{"compound": "BiSb5Se2Te7", "space_group": "Cm", "method": "rev-vdW-DF2", "cell volume (30 atoms) [Å³]": 959.2}
{"compound": "WRe3OsAl5", "space_group": "P4mm", "method": "DFT (r2SCAN)", "unit-cell volume [Å³]": 284.4, "number of formula units Z": 2}